DFT results

| crystal | symmetry | system | functional | Seebeck coefficient S at T = 600 K and doping concentration 1e+18 cm⁻³ [μV K⁻¹] | Seebeck coefficient S at T = 600 K and doping concentration 1e+19 cm⁻³ [μV K⁻¹] | Seebeck coefficient S at T = 600 K and doping concentration 1e+20 cm⁻³ [μV K⁻¹] | Seebeck coefficient S at T = 600 K and doping concentration 1e+21 cm⁻³ [μV K⁻¹] |
|---|---|---|---|---|---|---|---|
| In6Se7 | P21/m | p-type transport | HSE06 + spin-orbit coupling | 144 | 265 | 114 | 38 |